DFT results

PET-OMat-S+D3(BJ) (machine-learned potential) predicts that rhombohedral ordered ZnSe0.5Te0.5 (R3m) has a unit cell volume (hexagonal axes) of 305.0 Å³, a number of atoms in the cell of 12 and a volume per atom of 25.42 Å³.

r2SCAN+rVV10 gives Tl2CuVSe4 (C2) a cell volume V (16 atoms) of 420.6 Å³.

r²SCAN gives TiNb2WN4 (Pmm2) a cell volume (Z = 1) of 81.46 Å³.

GGA-PBEsol gives MnZn2N3 (Cmc21) (remark: not the ground state) a volume of the conventional unit cell (24 atoms) of 264.4 Å³ and a volume per atom of 11.01 Å³.

PBEsol+D3(BJ) gives monoclinic GaAl2In3P3As3 (Cm) a conventional cell volume (Z = 2) of 562.1 Å³.

HSE gives Mo3AsP2 (P-6m2) a cell volume of 87.64 Å³, a number of atoms in the cell of 6 and a volume per atom of 14.61 Å³.

GGA-PBE gives trigonal VNb5Ta2N8 (P3m1) a unit cell volume (16 atoms) of 206.2 Å³ and a volume per atom of 12.89 Å³.

r2SCAN+rVV10 gives orthorhombic Bi3In3La2 (Pmmm) a volume of the conventional unit cell of 231.0 Å³, a number of atoms in the cell of 8 and a volume per atom of 28.88 Å³.

MACE-MPA-0 (machine-learned potential) predicts that RuPd3Ge2Si2 (P4mm) has a unit cell volume of 118.1 Å³ and a number of atoms in the cell of 8.

PBE+D3 gives wurtzite magnesium telluride (P63mc) a unit-cell volume of 131.9 Å³ and a number of formula units Z of 2.

GGA-PBEsol gives rhombohedral MgCaNa2Br6 (R3) a cell volume V (hexagonal axes) of 855.9 Å³ and a number of atoms in the cell of 30.

PET-OMat-S (machine-learned potential) gives TaNbC2 (C2/m) a cell volume of 272.2 Å³ and a number of formula units Z of 6.